Computed values

Formula	System	experiment	Theory	Site-resolved spin magnetic moment of Fe [Bohr magnetons]
lead hexaferrite (PbFe12O19)	geometry optimized at the r²SCAN+U level	-	PBEsol with its own U and V	3.90
1T-iron(II) iodide	-	ordered moment 3.7 μB (CdI2 type, for Fe)	PBE0	3.65
theta-Al13Fe4	-	-	vdW-DF-cx	0.00